We ran hybrid DFT (HSE06) on N vacancy in PtO2N2 (space group R-3m) and found that its (0/+1) donor level above the valence band is 0.49 eV and its (0/+1) donor level below the conduction band is 2.86 eV.

We ran DFT (r2SCAN) on a substitutionally disordered alloy of Ti1.5Ta0.5GaC (space group P63/mmc) and found that its mixing energy per atom (ΔE_mix) is -29.4 meV per atom, its alloy interaction parameter is -0.314 eV per shared site, its density is 7.38 g/cm3 and its excess volume relative to Vegard's law is -0.2 %.

We ran DFT (r2SCAN) on Mn4NbTi3 (space group Pmmm) and found that its shear modulus of elasticity is 65.6 GPa, its Young's modulus (Y) is 167 GPa, its Poisson's ratio is 0.28, its density is 6.90 g/cm3, its hydrostatic bulk modulus is 125 GPa and its universal anisotropy index (5G_V/GR + KV/KR − 6) is 0.59.

We ran PET-OMAD-S (machine-learned potential) on Y3MgPt4Sb4 (space group P-43m) and found that its polycrystalline transverse sound velocity is 2.208 km s⁻¹ and its elastic Debye temperature θD is 259.6 K.

We ran r²SCAN+U on a neutral Ni vacancy in Ni2Mn3O8 (space group R-3m) (Ni-rich) and found that its E_f is 4.64 eV.

We ran SevenNet-l3i5 (machine-learned potential) on CuCo2Ru (space group R3m) and found that its bulk modulus K is 194 GPa.

When Ga2CuRh2MnTi2 (space group P-4m2) is calculated with DFT (r2SCAN), the maximum phonon energy is 39 meV.

We ran r²SCAN with spin–orbit coupling on ordered Mn2Ge0.5Si0.5C (space group P-6m2) and found that its MCA constant is -0.67 MJ/m³ and its MAE is -0.091 meV per magnetic atom.

When InPtPdBa6 (space group P312) is calculated with DFT (r2SCAN), the CIELAB lightness L* is 79, the color coordinate a* is 0.00, the b* coordinate in CIELAB colour space is 26 and the metric chroma C*ab is 26.

When Ta6VOs (space group I4/mmm) is calculated with DFT (r2SCAN), the CIELAB lightness L* is 78, the color coordinate a* is 1, the b* coordinate in CIELAB colour space is 1 and the metric chroma C*ab is 2.

We ran DFT (r2SCAN) on InSr2LiGe2 (space group Pnma) and found that its ε1 at 633 nm is 16 and its imaginary permittivity ε″ at 633 nm is 25.

When TiSi (space group Cmcm) is calculated with DFT-PBEsol (remark: doubtful: it relaxed to a cell whose proportions differ from the given one's by over 8%), the cell volume per atom is 14.5 Å³ per atom.

When amorphous (SiO2)0.83(Al2O3)0.17 is calculated with DFT (r2SCAN) (remark: a learned potential made the glass), the ΔE_form is -2.949 eV atom⁻¹.

When BaYCuS3 (space group Cmcm) (at 300 K) is calculated with DFT (r2SCAN), the size of cubic forces relative to harmonic forces in per cent for classical thermal motion is 19, the % of heat-carrying phonon scattering from 4ph processes is 13 and the percent of lattice heat conduction due to interband phonon tunneling is 6.

When IrRhRuTa (space group Pmmm) is calculated with DFT (r2SCAN), the formation energy from the elements is -0.56 eV atom⁻¹.

When Cd2ZnTe3 (space group Cc) is calculated with DD-RSH-CAM with spin-orbit coupling, the theoretical band-gap energy is 1.89 eV.

When amorphous Ni67Ir22Ta11 is calculated with DFT (r2SCAN) (remark: a learned potential made the glass; some cells are partly ordered; this method failed its lab check), the total thermal conductivity λ at T = 100 K is 2.84 W m⁻¹ K⁻¹, the total thermal conductivity λ at T = 150 K is 4.09 W m⁻¹ K⁻¹, the total thermal conductivity λ at T = 200 K is 5.28 W m⁻¹ K⁻¹, the total thermal conductivity λ at T = 250 K is 6.46 W m⁻¹ K⁻¹, the total thermal conductivity λ at T = 400 K is 9.95 W m⁻¹ K⁻¹ and the total thermal conductivity λ at T = 500 K is 12.3 W m⁻¹ K⁻¹.

When the (010) Al3CuO6 surface (space group Cm) is calculated with r²SCAN+U, the surface energy σ is 2.08 J/m2.

We ran DFT (r2SCAN) on CrNbTa2 (space group P4/mmm) and found that its principal component of the electric field gradient at the tantalum site is 4.49 ×10²¹ V/m², its asymmetry parameter of the electric field gradient at Ta is 0.00, its size of the Ta NMR quadrupolar coupling CQ is 344 MHz, its position of the highest-frequency peak in the tantalum NQR spectrum is 73.7 MHz, its principal component of the electric field gradient at the niobium site is -1.14 ×10²¹ V/m² and its asymmetry parameter of the electric field gradient at Nb is 0.00.

When AlW (space group P4/nmm) is calculated with DFT (r2SCAN), the average interband ε₂ between 800 and 2500 nm is 7.1.

When Cs3WF8 (space group I-42m) is calculated with r²SCAN+U, the cell volume per atom is 19.2 Å³ per atom.

When the (100) Bi2CuY surface (space group P4/nmm) (film thickness 4.5 Å) is calculated with BLYP (remark: doubtful: it includes the strain energy of another functional's geometry), the surface energy σ is 0.22 J/m2.

When the Co_Al defect in AlWO4 (space group C2/m) (substitution level 1/8) is calculated with hybrid DFT (HSE06) (remark: doubtful: the cells may differ in a second way, such as a distortion that only some of them made, so their differences needn't come from the stated change), the theoretical largest energy gap near the Fermi level is 2.032 eV and the theoretical E_LUMO − E_HOMO is 2.032 eV.

We ran PBEsol+DMFT on V3Cr3Sb2 (space group R32) and found that its maximum dynamically screened moment of a d shell in the paramagnetic state is 0.345 μB, its maximum short-time (τ = 0) d-shell moment is 2.058 μB and its quasiparticle mass renormalisation is 1.367.

We ran hybrid DFT (HSE06) on CdSr2Si (space group Amm2) and found that its theoretical band-gap energy is 0.00 eV.

When ordered Cd0.5Zn0.5BeTe2 (space group I-4) is calculated with G0W0 with spin-orbit coupling, the theoretical band-gap energy is 2.92 eV.

When a neutral O vacancy in BaSnSi3O9 (space group P-6c2) (site 12l at 0.09 0.41 0.11, O-rich) is calculated with DFT (r2SCAN), the unrelaxed E_form is 5.98 eV and the change in total magnetization is 0.0 μB.

When K3Zn2F7 (space group I4/mmm) is calculated with DFT (r2SCAN), the one-dimensional r.m.s. amplitude of vibration of potassium atoms at 298 K is 0.121 Å, the one-dimensional r.m.s. amplitude of vibration of zinc atoms at 298 K is 0.083 Å and the one-dimensional r.m.s. amplitude of vibration of fluorine atoms at 298 K is 0.126 Å.

When Co3Dy2Si5 (space group C2/c) is calculated with DFT (r2SCAN), the DOS(EF) is 0.32 per eV per atom.

When TiY (space group Pbcm) is calculated with DFT (r2SCAN), the DOS(EF) is 0.18 per eV per atom.

When TcBa2Se4 (space group I4/mmm) (+1.2% (100) biaxial strain) is calculated with DFT (r2SCAN), the c-axis lattice parameter is 16.98 Å, the density is 5.726 g/cm3, the average nearest-neighbor distance is 2.750 Å, the shortest center-to-vertex distance in the Tc coordination polyhedron is 2.398 Å, the first-shell Tc bond distance (max.) is 2.736 Å and the strain perpendicular to the (100) plane is -1.017 %.

We ran DFT (r2SCAN) on AlMo3N5 (space group Pmc21) and found that its cell volume per atom is 10.1 Å³ per atom.